DFT results

monoclinic C$_{10}$H$_{12}$N$_2$O$_6$SZn (C2/c, no. 15); r²SCAN+rVV10; convex hull distance ΔE$_{hull}$ 180 meV atom⁻¹; cohesive energy 4.78 eV atom⁻¹; crystal density 1.91 g/cm^3
triclinic C$_{12}$H$_{12}$Cl$_4$CuN$_2$ (P$\bar{1}$, no. 2); r²SCAN+rVV10; convex hull distance ΔE$_{hull}$ 183 meV atom⁻¹; cohesive energy 4.71 eV atom⁻¹; crystal density 1.88 g/cm^3
trigonal NaTlMgBr$_6$ (P$\bar{3}$1c, no. 163); r²SCAN+rVV10; convex hull distance ΔE$_{hull}$ 13 meV atom⁻¹; cohesive energy 2.79 eV atom⁻¹; crystal density 4.60 g/cm^3; formation energy per atom including spin-orbit coupling -1.203 eV atom⁻¹
monoclinic CuAsF$_6$ (C2/m, no. 12); r2SCAN meta-GGA; convex hull distance ΔE$_{hull}$ 98 meV atom⁻¹; cohesive energy 3.52 eV atom⁻¹; crystal density 3.83 g/cm^3
rhombohedral Tl$_2$Hf(BO$_3$)$_2$ (R$\bar{3}$m, no. 166); r²SCAN+rVV10; convex hull distance ΔE$_{hull}$ 0.0 meV atom⁻¹; cohesive energy 6.24 eV atom⁻¹; crystal density 7.67 g/cm^3; formation energy per atom including spin-orbit coupling -2.469 eV atom⁻¹
LiCa2PuS4 (P2/m); r2SCAN meta-GGA; convex hull distance ΔE$_{hull}$ 35 meV atom⁻¹; cohesive energy 4.76 eV atom⁻¹; crystal density 4.24 g/cm^3; formation energy per atom including spin-orbit coupling -2.147 eV atom⁻¹
C16H26Cl2N2O16 (P-1); r²SCAN+rVV10; convex hull distance ΔE$_{hull}$ 465 meV atom⁻¹; cohesive energy 4.27 eV atom⁻¹; crystal density 1.74 g/cm^3
monoclinic RbCoVF$_6$ (C2/c, no. 15); r²SCAN+U; convex hull distance ΔE$_{hull}$ 15 meV atom⁻¹; crystal density 3.68 g/cm^3
AcAgHg2F8 (I-4m2); r2SCAN meta-GGA; convex hull distance ΔE$_{hull}$ 56 meV atom⁻¹; cohesive energy 3.67 eV atom⁻¹; crystal density 7.93 g/cm^3; formation energy per atom including spin-orbit coupling -2.455 eV atom⁻¹
triclinic (NH$_4$)$_2$Zn$_5$(HPO$_3$)$_6$·4H$_2$O (P$\bar{1}$, no. 2); r²SCAN+rVV10; convex hull distance ΔE$_{hull}$ 14 meV atom⁻¹; cohesive energy 4.09 eV atom⁻¹; crystal density 2.58 g/cm^3
monoclinic MnAs$_2$Se$_4$ (C2/m, no. 12); r²SCAN+rVV10; convex hull distance ΔE$_{hull}$ 19 meV atom⁻¹; cohesive energy 3.26 eV atom⁻¹; crystal density 5.21 g/cm^3
monoclinic CuMoO$_4$ (P2$_1$/c, no. 14); r²SCAN+U; convex hull distance ΔE$_{hull}$ 7 meV atom⁻¹; crystal density 4.74 g/cm^3
orthorhombic NaPb$_2$Cl$_5$ (Cmcm, no. 63); r²SCAN+rVV10; convex hull distance ΔE$_{hull}$ 97 meV atom⁻¹; cohesive energy 3.28 eV atom⁻¹; crystal density 3.85 g/cm^3; formation energy per atom including spin-orbit coupling -1.460 eV atom⁻¹
orthorhombic CsGd$_2$Cu$_3$S$_5$ (Cmcm, no. 63); r2SCAN meta-GGA; convex hull distance ΔE$_{hull}$ 6 meV atom⁻¹; cohesive energy 4.62 eV atom⁻¹; crystal density 5.56 g/cm^3
rhombohedral La$_2$ZnTiO$_6$ (R$\bar{3}$, no. 148); r2SCAN meta-GGA; convex hull distance ΔE$_{hull}$ 10 meV atom⁻¹; cohesive energy 6.37 eV atom⁻¹; crystal density 6.59 g/cm^3
orthorhombic Li$_4$ZnN$_3$H$_3$ (Imm2, no. 44); r2SCAN meta-GGA; convex hull distance ΔE$_{hull}$ 1 meV atom⁻¹; cohesive energy 3.18 eV atom⁻¹; crystal density 2.60 g/cm^3